Calculated properties

At the r²SCAN+U level, Ca2AgCuF8 in P-1 shows an E_above_hull of 37 meV atom⁻¹ and a mass density of 4.22 g/cm^3. At the DFT-r2SCAN level, Mn3CoB4 in Pm shows a stiffness coefficient c46 of -3.1 GPa.